First-principles data

Task: estimate the r2SCAN meta-GGA result for orthorhombic Ga3PAs2 (Imm2, orthorhombic).
Answer: unit-cell volume 262.5 Å³, number of formula units Z 2 and volume per atom 21.87 Å³

Q: What does DFT (PBE) give for trigonal Hg2SeTe (P3m1, trigonal)?
A: The unit-cell volume is 138.5 Å³, the number of formula units Z is 1 and the volume per atom is 34.62 Å³.

Q: What does HISS give for tetragonal ZrAgSn (I4mm, tetragonal)?
A: The unit cell volume (6 atoms) is 125.6 Å³.

Q: What does r2SCAN meta-GGA give for Ni6Cu5Ge (Immm)?
A: The volume of the conventional unit cell is 265.0 Å³ and the number of formula units Z is 2.

Task: estimate the r2SCAN+U result for PdV2O6 (P-1).
Answer: unit cell volume 124.0 Å³ and number of formula units Z 1

Task: estimate the DFT (PBEsol) result for tetragonal SbAlPAs (I4_1md, tetragonal).
Answer: unit cell volume 320.6 Å³, number of atoms in the cell 16 and volume per atom 20.04 Å³

Task: estimate the optB86b-vdW result for orthorhombic NaW2O2Br6 (Immm, orthorhombic).
Answer: unit cell volume (22 atoms) 513.9 Å³

Q: What does rSCAN give for cubic Au2ZnGe (Fm-3m, cubic)?
A: The volume of the unit cell (16 atoms) is 273.7 Å³.